compound & space group & method & result \\
\hline
Pt$_{2}$LiZn & P4/mmm & GGA-PBE & cell volume V 54.88 Å³; number of formula units Z 1 \\
Ag$_{3}$Bi$_{3}$Sn$_{2}$Se$_{8}$ & C2/m & r2SCAN+rVV10 & cell volume V 799.0 Å³; number of formula units Z 2 \\
TlGa$_{3}$Al$_{3}$Sb$_{7}$ & R3m & r²SCAN & conventional cell volume (hexagonal axes) 1272 Å³; number of atoms in the cell 42; volume per atom 30.30 Å³ \\
ZnInGaSe$_{2}$S$_{2}$ & P1 & r²SCAN & volume of the unit cell (Z = 1) 171.0 Å³ \\
MoAsP & P2/c & PET-MAD-S 1.6 (machine-learned potential) & unit-cell volume 384.4 Å³; number of atoms in the cell 24 \\
Pt$_{3}$SiGe & Cmcm & r²SCAN & volume of the conventional unit cell 312.9 Å³; number of formula units Z 4 \\
C$_{13}$H$_{11}$BrF$_{3}$NO$_{4}$ & P$\bar{1}$ & r2SCAN+rVV10 & unit cell volume (Z = 2) 689.0 Å³; volume per atom 10.44 Å³ \\
PbO & Fm-3m & Hartree-Fock & volume of the unit cell 151.7 Å³; number of formula units Z 4; volume per atom 18.96 Å³ \\
InGaP$_{2}$ & P3m1 & revTPSS & unit cell volume 92.06 Å³; number of formula units Z 1 \\
PtNiGe & P6$_{3}$/mmc & GGA-PBEsol & conventional cell volume 79.29 Å³; number of formula units Z 2; volume per atom 13.21 Å³ \\
AuAs$_{2}$ & C2/c & r²SCAN & volume of the conventional unit cell 262.2 Å³; number of atoms in the cell 12; volume per atom 21.85 Å³ \\
Rb$_{3}$ClIBr & Imm2 & MACE-MPA-0 (machine-learned potential) & unit cell volume (12 atoms) 523.0 Å³ \\
Ge$_{3}$TeSe$_{2}$ & Cmc2$_{1}$ & HSE06+D3 & unit-cell volume (48 atoms) 1146 Å³ \\
AgIn$_{2}$AsSe$_{2}$ & I$\bar{4}$m2 & GAM & unit cell volume (12 atoms) 372.1 Å³; volume per atom 31.01 Å³ \\
NaZr$_{3}$N$_{4}$ & R$\bar{3}$m & r²SCAN & cell volume (hexagonal axes, 24 atoms) 304.8 Å³; volume per atom 12.70 Å³ \\
MgAg$_{2}$Zn$_{3}$ & P6/mmm & HSE & unit cell volume 106.0 Å³; number of formula units Z 1; volume per atom 17.67 Å³ \\
MnTiN & P4/nmm & r²SCAN & unit cell volume (Z = 2) 66.78 Å³ \\
Tl$_{3}$AsSe$_{3}$ & R3m & GGA-PBEsol & unit cell volume (hexagonal axes, 21 atoms) 584.8 Å³ \\
AlNbF$_{8}$ & Amm2 & PET-MAD-S 1.6+D3(BJ) (machine-learned potential) & conventional cell volume 264.7 Å³; number of formula units Z 2 \\
ordered In$_{1.5}$Ga$_{0.5}$NAs & Pm & GGA-PBEsol & volume of the unit cell (8 atoms) 158.3 Å³ \\
NiFe & Pm$\bar{3}$m & RPBE & unit cell volume 24.02 Å³; number of formula units Z 1; volume per atom 12.01 Å³ \\
LiCu$_{2}$O$_{3}$ & Pmmn & r²SCAN & cell volume V 115.7 Å³; number of formula units Z 2 \\
TaHfC2 & R3m & HSE12 & unit-cell volume (hexagonal axes, 12 atoms) 143.4 Å³; volume per atom 11.95 Å³ \\
Au$_{2}$TiIn & Fm$\bar{3}$m & r²SCAN & unit cell volume (16 atoms) 289.3 Å³ \\
V$_{3}$Rh & Pm$\bar{3}$n & r²SCAN & conventional cell volume 107.3 Å³; number of formula units Z 2 \\
LaCuOSe & P4/nmm & r2SCAN+rVV10 & unit cell volume (Z = 2) 142.7 Å³ \\
Cs$_{3}$PO$_{4}$ & Pnma & r²SCAN & conventional cell volume (Z = 4) 708.2 Å³; volume per atom 22.13 Å³ \\
MoNi$_{5}$ & P$\bar{6}$2m & r²SCAN & cell volume 67.08 Å³; number of atoms in the cell 6 \\
La12Ga20O47S & P1 & HSE & cell volume V (Z = 1) 1027 Å³ \\
HfZrCuAuSn4 & Pmm2 & MACE-MPA-0 (machine-learned potential) & cell volume (8 atoms) 167.3 Å³; volume per atom 20.92 Å³ \\
BaGaAl & P4/nmm & r²SCAN & conventional cell volume (Z = 2) 167.2 Å³; volume per atom 27.87 Å³ \\
ordered Zr$_{0.5}$Ti$_{0.5}$Si & P2$_{1}$/m & GGA-PBE & unit-cell volume 131.9 Å³; number of atoms in the cell 8 \\